- Ti2Ni (I4/mmm, no. 139), under biaxial strain of +2.4% in the (001) plane, other dimensions fixed: LDA lowest ω_opt(Γ) (< 0 if imaginary) 161.4 1/cm